Calculated properties

rock-salt SrSe (Fm-3m) by GGA-PBE → elastic constant C44 21.26 GPa, Voigt-Reuss-Hill Poisson ratio ν_VRH 0.230, longitudinal wave velocity of the polycrystalline aggregate 4.178 km/s, vt (polycrystal) 2.474 km/s, θD from the mean sound velocity 259.1 K
Heusler InNi2Zr by GGA-PBEsol → elastic constant C44 77.73 GPa, Voigt-Reuss-Hill Poisson ratio ν_VRH 0.329, longitudinal wave velocity of the polycrystalline aggregate 5.175 km/s, vt (polycrystal) 2.612 km/s, θD from the mean sound velocity 352.6 K
Al2GaP3 (P3m1) by PET-OMAD-S (machine-learned potential) → elastic constant C44 37.78 GPa, Voigt-Reuss-Hill Poisson ratio ν_VRH 0.275, empirically estimated Vickers hardness 6.519 GPa, longitudinal wave velocity of the polycrystalline aggregate 6.867 km/s, vt (polycrystal) 3.828 km/s, θD from the mean sound velocity 464.8 K
ordered Sn0.375Si0.625 (P-4m2) by GFN1-xTB (tight binding) → elastic constant C44 34.00 GPa, Voigt-Reuss-Hill Poisson ratio ν_VRH 0.327, empirically estimated Vickers hardness 4.230 GPa, longitudinal wave velocity of the polycrystalline aggregate 5.215 km/s, vt (polycrystal) 2.642 km/s, θD from the mean sound velocity 298.8 K